Computed values

Q: What does r2SCAN give for CdAgBi (P6_3mc, hexagonal)?
A: The unit cell volume (Z = 2) is 153.4 Å³.

Task: estimate the MACE-MPA-0 (machine-learned potential) result for Ba2SnTiO6 (Fm-3m, cubic).
Answer: cell volume V 550.7 Å³ and number of atoms in the cell 40